Q: What does GGA-PBEsol give for orthorhombic magnesium telluride in Pmmn?
A: The volume of the conventional unit cell is 430.2 Å³ and the number of atoms in the cell is 12.